Computed values

| Crystal | Symmetry | Theory | Result |
|---|---|---|---|
| SnSrO2 | Pmmn, #59 | MACE-MPA-0 (machine-learned potential) | volume of the conventional unit cell (8 atoms) 175.8 Å³; volume per atom 21.97 Å³ |
| WCa2Se5 | C2, #5 | PBEsol | volume of the conventional unit cell (16 atoms) 458.5 Å³ |
| PbSn3ZnNi2 | Cm, #8 | MACE-MPA-0 (machine-learned potential) | volume of the conventional unit cell (28 atoms) 585.3 Å³ |
| Ti2NaCl6 | C2/m, #12 | r2SCAN+U+rVV10 | volume of the conventional unit cell 418.3 Å³; number of atoms in the cell 18 |
| Sn8Au4CuCo | P-1, #2 | SevenNet-0 (machine-learned potential) | volume of the conventional unit cell (Z = 1) 319.7 Å³; volume per atom 22.83 Å³ |
| NiK2H4 | I4/mmm, #139 | r2SCAN | volume of the conventional unit cell (14 atoms) 240.7 Å³ |
| ZrLu2S5 | Pnma, #62 | r2SCAN+rVV10 | volume of the conventional unit cell (Z = 4) 623.0 Å³ |
| GaZn3La4 | R-3m, #166 | PET-OMAD-S (machine-learned potential) | volume of the conventional unit cell (hexagonal axes) 599.3 Å³; number of formula units Z 3; volume per atom 24.97 Å³ |